DFT results

## hexagonal La2Pd2GeAs (No. 187)
DFT (r2SCAN) results
average interband contribution to Im(ε) in the 800–2500 nm range: 23

## SrCd2Ge2 (I4/mmm)
DFT (r2SCAN) results
average interband contribution to Im(ε) in the 800–2500 nm range: 17

## tetragonal Nb-Cu-Ga compound NbCuGa2 (No. 123)
DFT (r2SCAN) results
average interband contribution to Im(ε) in the 800–2500 nm range: 13

## tetragonal Zr-Pt-In compound ZrPt12In3 (No. 123)
DFT (r2SCAN) results
average interband contribution to Im(ε) in the 800–2500 nm range: 34

## monoclinic niobium tungsten boride Nb3WB4 (No. 6)
DFT (r2SCAN) results
average interband contribution to Im(ε) in the 800–2500 nm range: 34

## orthorhombic yttrium iridium germanide Y3Ir2Ge3 (No. 63)
DFT (r2SCAN) results
average interband contribution to Im(ε) in the 800–2500 nm range: 26

## tetragonal magnesium titanium iridium boride Mg2TiIr5B2 (No. 127)
DFT (r2SCAN) results
average interband contribution to Im(ε) in the 800–2500 nm range: 19

## hexagonal Y4CuC2S (No. 187)
DFT (r2SCAN) results
average interband contribution to Im(ε) in the 800–2500 nm range: 6.4

## LiIrAl2 (Fm-3m)
DFT (r2SCAN) results
average interband contribution to Im(ε) in the 800–2500 nm range: 20

## Pb (Fm-3m)
DFT (r2SCAN) results
average interband contribution to Im(ε) in the 800–2500 nm range: 5.7

## orthorhombic iridium boride Ir2B (No. 43)
DFT (r2SCAN) results
average interband contribution to Im(ε) in the 800–2500 nm range: 58

## monoclinic calcium yttrium rhodium germanide CaYRhGe2 (No. 12)
DFT (r2SCAN) results
average interband contribution to Im(ε) in the 800–2500 nm range: 20